{"formula": "tetragonal NbNi12Sn3", "sg": "P4/mmm", "xc": "r2SCAN meta-GGA", "calculated energy gap [eV]": 0.00}
{"formula": "V3W5", "sg": "Im-3m", "case": "-1.2% uniaxial strain along [111]", "xc": "r2SCAN meta-GGA", "calculated energy gap [eV]": 0.00}
{"formula": "orthorhombic CaIrZnSn", "sg": "Cmc21", "xc": "r2SCAN meta-GGA", "calculated energy gap [eV]": 0.00}
{"formula": "hexagonal LaRu", "sg": "P63/mmc", "xc": "HISS", "calculated energy gap [eV]": 0.00}
{"formula": "monoclinic Ge2Te5", "sg": "C2/m", "case": "[100]–[010] shear strain: +1.8%", "xc": "DFT-LDA", "calculated energy gap [eV]": 0.25}
{"formula": "tetragonal ZrW2MoN2 (110) surface", "sg": "P4mm", "case": "6.4 Å thick", "xc": "HSE06 hybrid DFT", "calculated energy gap [eV]": 0.00}
{"formula": "triclinic Li3VO4·8H2O", "sg": "P1", "xc": "HSE06 hybrid DFT", "calculated energy gap [eV]": 5.77}
{"formula": "In1.75Ga5.25Te10", "sg": "R32", "case": "random alloy", "xc": "HSE06 hybrid DFT", "calculated energy gap [eV]": 1.65}